DFT results

With hybrid DFT (HSE06), we obtain for CoPtGa2O6 (Ibca) a cell volume V of 828.8 Å³ and a number of formula units Z of 8.

Calculations on roquesite (CuInS2) with DFT-PBE yield a unit-cell volume of 349.9 Å³, a number of formula units Z of 4 and a volume per atom of 21.87 Å³.

With DFT (r2SCAN), we obtain for Gd2IrAl4Ge2 (I4/mmm) a unit cell volume of 349.9 Å³ and a number of atoms in the cell of 18.

With SevenNet-0 (machine-learned potential), we obtain for EuCuAs (No. 109) a cell volume V (12 atoms) of 258.7 Å³.

Calculations on FeIr8 (I4/mmm) with DFT-PBEsol yield a unit cell volume (Z = 2) of 247.1 Å³.

Calculations on SiGe (No. 194) with DFT (r2SCAN) yield a cell volume of 71.11 Å³ and a number of atoms in the cell of 4.

With DFT (r2SCAN), we obtain for delafossite RhPdO2 a unit cell volume (hexagonal axes, 12 atoms) of 144.9 Å³.

Calculations on GeSnSTe (No. 123) with DFT (LDA) yield a unit-cell volume of 100.0 Å³ and a number of formula units Z of 1.

Calculations on K4ZnAsP (R3m) with PBEsol+D3(BJ) yield a cell volume V (hexagonal axes, Z = 3) of 671.7 Å³.

Calculations on orthorhombic SiS2 with PET-OMAD-S+D3(BJ) (machine-learned potential) (remark: doubtful: it relaxed to a cell whose proportions differ from the given one's by over 8%) yield a unit-cell volume (12 atoms) of 266.1 Å³.

Calculations on Hg2SeTe (No. 156) with SG4 yield a unit cell volume of 254.2 Å³ and a number of formula units Z of 2.

With DFT-PBEsol, we obtain for HfZr3Si2Ge2 (No. 6) a cell volume V of 143.4 Å³, a number of formula units Z of 1 and a volume per atom of 17.93 Å³.

Calculations on InSi (No. 164) with DFT (r2SCAN) yield a conventional cell volume (80 atoms) of 1906 Å³ and a volume per atom of 23.82 Å³.

With hybrid DFT (HSE06), we obtain for NaAlTe2 (No. 140) a cell volume V of 466.4 Å³, a number of formula units Z of 4 and a volume per atom of 29.15 Å³.

Calculations on VWCN (Pm) with MACE-MPA-0 (machine-learned potential) yield a conventional cell volume of 77.19 Å³ and a number of atoms in the cell of 8.

Calculations on LiAg2Al (No. 225) with DFT (LDA) yield a unit cell volume (16 atoms) of 236.1 Å³ and a volume per atom of 14.76 Å³.

With DFT (r2SCAN), we obtain for Tl4(OCN)Cl3 (R3m) a conventional cell volume (hexagonal axes) of 846.0 Å³ and a number of atoms in the cell of 30.

With PBE+U, we obtain for KYbW2O8 (No. 15) a unit-cell volume of 649.4 Å³ and a number of formula units Z of 4.

With rev-vdW-DF2, we obtain for 2H-WTe2 a volume of the conventional unit cell (6 atoms) of 153.7 Å³.

Calculations on rhombohedral Al4C3 (No. 166) with PET-OMat-S+D3(BJ) (machine-learned potential) yield a conventional cell volume (hexagonal axes) of 238.7 Å³, a number of formula units Z of 3 and a volume per atom of 11.37 Å³.

Calculations on Zr2Mn5Sn3 (No. 31) with DFT (r2SCAN) yield a unit cell volume (Z = 2) of 380.0 Å³.

Calculations on CaYbC2Br (No. 2) with DFT (r2SCAN) yield a cell volume V (10 atoms) of 195.4 Å³.

Calculations on antiperovskite Mn3PtN (No. 221) with BEEF-vdW (remark: not the ground state) yield a unit cell volume of 62.65 Å³ and a number of atoms in the cell of 5.

Calculations on PbAs2Se2Te2 (No. 166) with rVV10 yield a cell volume (hexagonal axes, Z = 3) of 599.3 Å³ and a volume per atom of 28.54 Å³.

Calculations on TlBi2CuS4 (No. 36) with DFT (r2SCAN) yield a unit cell volume of 801.9 Å³ and a number of formula units Z of 4.

With rev-vdW-DF2, we obtain for Ge2V2Te5 (No. 164) a volume of the conventional unit cell of 231.8 Å³ and a number of atoms in the cell of 9.

With DFT-PBEsol, we obtain for NbPt2Te6 (C2/m) a volume of the unit cell (18 atoms) of 459.4 Å³.

Calculations on AsI3 (No. 148) with DFT (LDA) yield a cell volume (hexagonal axes) of 841.6 Å³ and a number of formula units Z of 6.

With r2SCAN+SOC, we obtain for Ga2AlAsTe3 (No. 8) a unit cell volume of 405.7 Å³ and a number of atoms in the cell of 14.

With PET-OMat-S (machine-learned potential), we obtain for Rb2MoCl4Br2 (I4/mmm) a conventional cell volume of 574.8 Å³, a number of atoms in the cell of 18 and a volume per atom of 31.94 Å³.

Calculations on Ba4SrAu (P21/m) with r2SCAN+D3(BJ)-ATM yield a cell volume (Z = 2) of 634.3 Å³.

With DFT (LDA), we obtain for HfZrS4 (No. 115) a conventional cell volume of 116.7 Å³ and a number of atoms in the cell of 6.